{"formula": "SnTa₂S₄Se₂", "sg": "C2/m", "xc": "r2SCAN+D3(BJ)", "average Sn-site bond length (4 nearest neighbors) [Å]": 2.778}